Simulation summary

With r²SCAN, we obtain for LaYN₂ (P4/mmm, no. 123) a formation energy of -1.64 eV/atom.

With GGA-PBEsol, we obtain for SrPdSn (P6̄2m, no. 189) a volume of 23.7 Å³/atom.

Calculations on F at the Te position in ZnAlSbTe (R3m, no. 160) with r2SCAN+rVV10 with HSE06 band edges yield a transition level above valence band (+1/-1) of 1.05 eV, a transition level below conduction band (+1/-1) of 1.00 eV, a transition level above valence band (-1/-3) of 1.84 eV and a transition level below conduction band (-1/-3) of 0.21 eV.

Calculations on TaAu (P4/nmm, no. 129) (uniaxial strain ε = -1.2% along [100]) with r²SCAN yield a volume of 17.5 Å³/atom.

With HSE, we obtain for a (101̄1) slab of barium tetrathiophosphate (Ba₃P₂S₈) (P3̄m1, no. 164) (2 S termination above Ba, from the bulk band edges) a surface electron affinity of 2.93 eV.

Calculations on Li₂CaSi (Pmmn, no. 59) with r²SCAN yield a mean Bader basin volume (Li) of 4.1 Å³, a mean Bader basin volume (Ca) of 16.6 Å³ and a mean Bader basin volume (Si) of 58.3 Å³.

With HSE, we obtain for NbReO₆ (P4̄2₁m, no. 113) a calculated band gap of 3.35 eV.

With r²SCAN, we obtain for YZr₂Rh (Immm, no. 71) an interband ε2 (0.5 eV) of 49, an interband ε2 (0.75 eV) of 47, an interband ε2 (1 eV) of 37, an interband ε2 (1.25 eV) of 28, an interband ε2 (1.5 eV) of 28 and an interband ε2 (2 eV) of 21.

Calculations on ordered Hf₀.₅Zr₁.₅Sb (P4̄m2, no. 115) with r²SCAN yield an interband ε2 (0.5 eV) of 60, an interband ε2 (0.75 eV) of 32, an interband ε2 (1 eV) of 27, an interband ε2 (1.25 eV) of 23, an interband ε2 (1.5 eV) of 18 and an interband ε2 (2 eV) of 20.

With r2SCAN+rVV10, we obtain for Hf–Si–Zr–O glass (15.7 at.% Hf, 10.3 at.% Si, 7.3 at.% Zr and 66.7 at.% O) (remark: a learned potential made the glass) a harmonic heat capacity (100 K) of 0.145 J/(g K), a harmonic heat capacity (150 K) of 0.221 J/(g K), a harmonic heat capacity (200 K) of 0.281 J/(g K), a harmonic heat capacity (250 K) of 0.328 J/(g K), a harmonic heat capacity (300 K) of 0.364 J/(g K) and a harmonic heat capacity (400 K) of 0.414 J/(g K).

With r2SCAN+rVV10, we obtain for AcAgTeSe (R3̄m, no. 166) an energy above hull of 59 meV/atom, a cohesive energy of 4.43 eV/atom, a density of 7.21 g/cm³ and a formation energy with spin-orbit coupling of -1.368 eV/atom.

Calculations on CuMo₃O₁₀·H₂O (Pnma, no. 62) with r²SCAN yield a formation energy of -1.71 eV/atom.

Calculations on Lu₃GaN (Pm3̄m, no. 221) (constrained to the Sc₃GaN lattice) with r²SCAN yield a density of states within about 0.2 eV of the Fermi level of 0.287 states/eV per atom, a Drude plasma energy (mean over directions) of 3.912 eV and a resistivity times mean free path, ρλ (mean over directions) of 18.84 10⁻¹⁶ Ω m².

Calculations on conduction electrons in ordered ZnTe₀.₈S₀.₂ (Imm2, no. 44) with HSE06 + spin-orbit coupling yield a highest power factor over relaxation time (with a coefficient of at least 100 microvolt per K, 300 K) of 1.5 ×10¹⁰ W/(m K² s), a highest power factor over relaxation time (with a coefficient of at least 100 microvolt per K, 600 K) of 4.1 ×10¹⁰ W/(m K² s) and a highest power factor over relaxation time (with a coefficient of at least 100 microvolt per K, 900 K) of 11 ×10¹⁰ W/(m K² s).

Calculations on p-type carriers in BaSrBi₂O₆ (P2₁, no. 4) with r2SCAN + spin-orbit coupling (remark: The undoped crystal's own electrons and holes change the coefficient by 10 μV/K or more up to 10¹⁸ per cm³ at 600 K and up to 10¹⁹ at 900 K, and the second set's often at heavier doping and lower temperature too. Those values, of which some even have their sign reversed, hang on the gap, and on giving electrons and holes the same relaxation time. r2SCAN usually makes a gap too narrow. HSE06 gives these bands a gap of 1.00 eV) yield a Seebeck coefficient at 600 K (doping 1e+18 per cm³) of 470 μV/K, a Seebeck coefficient at 600 K (doping 1e+19 per cm³) of 510 μV/K, a Seebeck coefficient at 600 K (doping 1e+20 per cm³) of 316 μV/K and a Seebeck coefficient at 600 K (doping 1e+21 per cm³) of 124 μV/K.

With r²SCAN, we obtain for Nb4WBe2Si (I4/mcm) a bulk modulus of 201 GPa.

With r2SCAN + spin-orbit coupling, we obtain for GaSBr (Pmn2₁, no. 31) a valence spin splitting of 0.00 meV, a valence spin splitting coefficient α of 0.09 eV Å, a conduction spin splitting of 0.00 meV and a conduction spin splitting coefficient α of 0.09 eV Å.

Calculations on the VIr/Ge(111) interface with r²SCAN yield an interface energy of 0.89 J/m².

Calculations on Ni₂Rh₃Pt (C2/m, no. 12) with r²SCAN yield a sizes of spin moments (with spin-orbit coupling, Ni) of 0.95 μB, a sizes of spin moments (with spin-orbit coupling, Pt) of 0.34 μB and a net spin moment (with spin-orbit coupling) of 4.04 μB per formula unit.

Calculations on KUO(PO₄) (C2/c, no. 15) with r2SCAN+U yield a hole mass (along b) of 27 m_e and a hole mass (along a) of 48 m_e.

With r2SCAN+rVV10 shifted to the HSE06 gap, we obtain for Fe3Te2Se (Cmm2) a calculated onset above band gap of 0.27 eV, an onset of direct absorption at 10 per μm of 1.97 eV, a direct absorption at 589 nm of 19 per μm and an efficiency of an ideal solar cell 0.5 μm thick by direct absorption of 27.0 %.

Calculations on Na₅Ce₂F₁₂ (C2/m, no. 12) with r2SCAN+U yield a magnetisation of 0.045 T and a spin polarisation at Fermi level of 100 %.

With DFT-LDA, we obtain for TiPt₂In (P4/mmm, no. 123) (constrained to the ScPt₂In lattice) a density of states within about 0.2 eV of the Fermi level of 0.712 states/eV per atom and a mean Fermi velocity of 3.322 10⁵ m/s.

With r2SCAN+U, we obtain for Zn₂FeNpO₆ (P1̄, no. 2) a formation energy of -2.20 eV/atom.